Computed values

Task: estimate the r2SCAN, of the electrons alone, at long wavelengths result for sodium hexafluorostannate (#136).
Answer: double refraction 0.011 and refractive index (RI) 1.383

Task: estimate the r2SCAN, of the electrons alone, at long wavelengths result for Li$_2$P$_2$S$_6$ (#12).
Answer: double refraction 0.321 and refractive index (RI) 2.212

Q: What does r2SCAN, of the electrons alone, at long wavelengths give for potassium metatitanate (#33)?
A: The double refraction is 0.009 and the refractive index (RI) is 1.674.

Task: estimate the r2SCAN, of the electrons alone, at long wavelengths result for LiIn$_2$Te$_3$I (#8).
Answer: double refraction 0.187 and refractive index (RI) 2.522